DFT results

[optB88-vdW] titanium molybdenum silicide (TiMoSi4) (#22): unit-cell volume (24 atoms) = 341.1 Å³
[DFT-r2SCAN] double perovskite Ba2CdTeO6: unit-cell volume (Z = 4) = 586.7 Å³